Ca4SnS5 [I4/mmm] by HSE06 -> volume of the conventional unit cell (Z = 2) 469.8 Å³
MnLuNO [P4/mmm] by HSE06 (remark: not the ground state) -> conventional cell volume (Z = 1) 49.46 Å³, volume per atom 12.37 Å³
MoHf2N3 [Immm] by HSE03+SOC -> cell volume (12 atoms) 132.9 Å³
SnTi4N2Se [P-6m2] by r2SCAN -> volume of the conventional unit cell 110.6 Å³, number of atoms in the cell 8
VAlCa2O5 [Ima2] by r2SCAN -> unit cell volume (Z = 4) 429.1 Å³
NaMn4O8 [C2/m] by r2SCAN+U+rVV10 -> unit cell volume (Z = 2) 319.3 Å³, volume per atom 12.28 Å³
copper by PET-OMat-S (machine-learned potential) -> unit cell volume 47.13 Å³, number of atoms in the cell 4
AlIn3Sc2N6 [C2/m] by r2SCAN -> conventional cell volume (Z = 2) 277.9 Å³
InCd2CuS4 [I-42m] by PBEsol -> unit cell volume 362.3 Å³, number of formula units Z 2, volume per atom 22.64 Å³
HgP2 [Pna21] by r2SCAN -> conventional cell volume 276.8 Å³, number of formula units Z 4
Fe3AlSi5 [Cmm2] by r2SCAN -> volume of the conventional unit cell (Z = 2) 226.6 Å³, volume per atom 12.59 Å³
Ga5Ni4Co3 [P3m1] by r2SCAN -> conventional cell volume (Z = 1) 139.2 Å³
HfGe2N4 [P4122] by r2SCAN -> unit-cell volume (28 atoms) 311.1 Å³, volume per atom 11.11 Å³
Sn2Mn2Sc [I4/mmm] by r2SCAN (remark: not the ground state; doubtful) -> unit cell volume (Z = 2) 213.6 Å³
ilmenite-type SnTiO3 by r2SCAN -> volume of the conventional unit cell (hexagonal axes, 30 atoms) 483.0 Å³, volume per atom 16.10 Å³
Pt2Rh [P-3m1] by CHGNet 0.3.0 (machine-learned potential) -> cell volume V (Z = 1) 45.74 Å³